Crystal  Space group  System  Method  Remark  Result
trigonal Au₂Cu₃InSn₆(10-10) surface  P-3m1  t_film = 11.2 Å  r²SCAN  -  electronic DOS in a window of about ±0.2 eV centered on the Fermi energy 0.377 states/eV per atom
trigonal Sc₆Nb₃C₈  P-31m  -  LDA  -  computed energy band gap 0.00 eV
rhombohedral NpNi₂  R-3m  ε_[0001] = +1%, uniaxial  PET-OMat-S (machine-learned potential)  -  strain energy 4.243 meV per atom; uniaxial normal stress (compression negative) 0.428 GPa
tetragonal ErCrCoSi₂(101) surface  P4/nmm  -  r²SCAN  -  vacuum work function 3.33 eV
monoclinic Mg₈Si₃GeO₁₆  Pm  -  r²SCAN  -  E_onset (α = 10 μm⁻¹) 6.063 eV; optical reflectance for 589 nm light 6.336 %; optical constant n at 589 nm 1.673; imaginary part of the refractive index at 589 nm 0.000; optical constant n at 193 nm 1.893
rhombohedral Mg₁₂RhZn₆  R-3  -  r²SCAN  -  Re(ε) at 633 nm -25; imaginary permittivity ε″ at 633 nm 25
tetragonal Pd₂RhSn  P4/mmm  -  r²SCAN  -  interband imaginary permittivity ε″ at 3 eV 17; interband imaginary permittivity ε″ at 5 eV 5.8
orthorhombic HfZrNi₄Si₄  Cmme  superlattice with a 2 + 2 repeat  r²SCAN  -  V/N 13.4 Å³ per atom
rhombohedral Sr₇Hf(BO₃)₆  R-3  interstitial oxygen  HSE  further charges may be stable  (0/−) level relative to the valence band maximum 2.36 eV; (0/−) level's depth below the conduction band minimum 3.76 eV; (−/2−) level relative to the valence band maximum 2.47 eV; (−/2−) level's depth below the conduction band minimum 3.66 eV
Nb₆C₅(021) (C2/m) on top of Cu(111) (Fm-3m), fit 3  -  -  r²SCAN+rVV10  -  work per unit area to separate the interface into two free surfaces 2.88 J/m2; shortest interatomic distance across the interface 1.99 Å; contact potential difference Φ(Nb₆C₅) − Φ(Cu) -1.56 eV
orthorhombic Ga(NH₃)F₃(120) surface  Aem2  outermost layer half a plane of H₄F₂, subsurface N, from the bulk band edges  r²SCAN+rVV10  -  E_vac − E_VBM 9.31 eV
BaSrZn2O2Te2  P3m1  -  HSE  -  high-frequency dielectric constant ε_∞ 5.22; RI 2.29; birefringence δ 0.284; sub-gap reflectivity R 0.153; electronic contribution to the polarizability 27.6 Å³ per formula unit
orthorhombic KClO₃(011) surface  Pnma  outermost layer O, subsurface O and Cl  r²SCAN  -  change in distance of the outermost O atoms from the slab midplane on relaxation 0.13 Å
Ca3InP3  Pnma  In on Ca's site, site 4c at 0.27 0.25 0.29  r²SCAN with HSE06 band edges  -  number of unpaired electrons (q = +1) 0.00; number of unpaired electrons (q = 0) 1; number of unpaired electrons (q = -1) 0.00
rhombohedral Ag₂CuBrCl₃  R-3m  -  r²SCAN  -  saturation magnetization 0.073 T; spin polarization at the Fermi level -90 %
rhombohedral CdAl₄As₄S  R3m  -  r²SCAN  -  frequency of the most intense IR-active phonon 357 cm-1; IR intensity of the most intense mode 1964 km/mol; total IR intensity 3593 km/mol; highest LO frequency of the IR-active modes 473 cm-1